ordered Mg₀.₂Zn₀.₈Te (P3m1, #156)
functional: AMSET (on r2SCAN's bands)
μ_e in the photodiode: 484.9 cm² V⁻¹ s⁻¹
photodiode hole mobility μ_h: 57.2 cm² V⁻¹ s⁻¹

Zn₂TeO₅ (P2₁, #4), wavelength: 193, thickness: 1200, diameter: 40, bias: 3, gap: HSE06, bands: semilocal
functional: AMSET (on r2SCAN's bands)
μ_e in the photodiode: 74.2 cm² V⁻¹ s⁻¹
photodiode hole mobility μ_h: 3.3 cm² V⁻¹ s⁻¹